Formula; Symmetry; Functional; Remark; Result
CoTa₃; P4/mmm; DFT (PBEsol); -; "elastic constant C13 172.8 GPa; elastic constant C33 295.6 GPa; elastic constant C44 66.90 GPa; Poisson's ratio (Hill average) 0.378; longitudinal speed of sound in a polycrystal 4.366 km/s; transverse speed of sound in a polycrystal 1.936 km/s"
Ba2BiI; R-3m; r2SCAN meta-GGA; -; "elastic constant C13 14.16 GPa; elastic constant C33 26.57 GPa; elastic constant C44 14.14 GPa; Poisson's ratio (Hill average) 0.255; longitudinal speed of sound in a polycrystal 2.621 km/s; transverse speed of sound in a polycrystal 1.502 km/s"
As2CuO4; P4/ncc; DFT (PBEsol); not the ground state; "elastic constant C13 19.24 GPa; elastic constant C33 167.8 GPa; elastic constant C44 10.20 GPa; largest spin moment on one atom 0.529 μB; Poisson's ratio (Hill average) 0.332"
D022 Ni₃Mo; -; r2SCAN meta-GGA; -; "elastic constant C13 201.1 GPa; elastic constant C33 355.2 GPa; elastic constant C44 146.6 GPa; Poisson's ratio (Hill average) 0.321; longitudinal speed of sound in a polycrystal 6.348 km/s; transverse speed of sound in a polycrystal 3.258 km/s"